Simulation summary

formula; symmetry; case; method; isomer shift against Ru metal (Ru) [mm/s]; quadrupole coupling (Ru) [mm/s]; field gradient Vzz (Ru) [×10²¹ V/m²]; field gradient's asymmetry (Ru)
Zr3Ru2Si4; C2/m; 99Ru Mössbauer spectrum; r2SCAN; -0.23; 0.40; 5.10; 0.58